First-principles data

HSE06 hybrid DFT run on hexagonal WO3 (No. 176) finished: magnetic moment = 0.00 μB/formula unit